Within r2SCAN+U shifted to the HSE06 gap, CaNiPdO₄ [Imma] is found to have a refractive index extrapolated to infinite wavelength of 2.33, a high-frequency dielectric constant of 5.41, a n(589 nm) of 2.50, a double refraction at long wavelengths of 0.202, a Δn at 589 nm of 0.244 and a direct absorption onset at α = 1 μm⁻¹ of 2.43 eV. Within r2SCAN with HSE06 band edges, Ga on Zn's site in BaZnGaF7 [P21/c] (in the growth that favours it most) (remark: further charges may be stable) is found to have a defect formation energy at mid-gap of -1.16 eV. Within MACE-MPA-0 (machine-learned potential), TiNiAl6 [C2/m] (at 5 GPa) (remark: doubtful: it relaxed to a cell whose proportions differ from the given one's by over 8%) is found to have a volume per atom of 14.3 Å³ per atom. Within r2SCAN, Cs₂Na₂B₁₀O₁₇ [C2/c] is found to have a linear pressure coefficient of Eg of 159 meV/GPa, a computed bandgap volume deformation potential αV of -4.88 eV, a computed slope of the minimum direct gap vs. ln(V/V0) of -4.95 eV and a bulk modulus of elasticity of 30.6 GPa.